Computed values

* InAl2P2As [I-4m2, #119]: SCAN K0 79 GPa
* BaMg2P2 [P-3m1, #164]: PBEsol K0 55 GPa
* Li2PdSb [F-43m, #216]: LDA K0 83 GPa
* NaCl-type SrS, +4.5% [001]/[110] shear strain: PBEsol K0 53 GPa [experimental value: unstrained SrS (Fm-3m): bulk modulus = 58 GPa]